Simulation summary

Crystal, Symmetry, Functional, Result
cubic GeTe, Fm-3m, SevenNet-0 (machine-learned potential), cell volume V (Z = 4) 216.9 Å³; volume per atom 27.11 Å³
Zn7SeTe6, R3m, PET-OMAD-S (machine-learned potential), "volume of the conventional unit cell (hexagonal axes, Z = 3) 1142 Å³"
In₂TeSeCl₂, Cm, optB86b-vdW, unit cell volume (Z = 2) 372.1 Å³
ordered Sn₀.₅Ge₀.₂₅Si₀.₂₅, R3m, MACE-MPA-0 (machine-learned potential), "volume of the conventional unit cell (hexagonal axes, 12 atoms) 339.2 Å³"
lutetium aluminum chloride LuAlCl₆, C2, vdW-DF-cx, unit cell volume 408.1 Å³; number of formula units Z 2
Y2IrB6, Pbam, r2SCAN, unit cell volume (36 atoms) 386.6 Å³
yttrium titanium indium carbide YTi₂InC, P4/mmm, PBEsol, unit cell volume 86.97 Å³; number of formula units Z 1
La₂Pd₁₅Ag₂ intermetallic, R-3m, r2SCAN, conventional cell volume (hexagonal axes) 989.0 Å³; number of formula units Z 3
MgCdSeS, I4₁md, PBEsol, cell volume 320.4 Å³; number of formula units Z 4
K2Ag2GeS4, Fddd, r2SCAN+rVV10, unit cell volume 1742 Å³; number of atoms in the cell 72
LiFe₆SiGe₃, R3m, PET-OMat-S (machine-learned potential), unit cell volume (hexagonal axes) 416.4 Å³; number of formula units Z 3; volume per atom 12.62 Å³
CuAgZnSnS4, I-4, r2SCAN, unit-cell volume (Z = 2) 340.9 Å³; volume per atom 21.31 Å³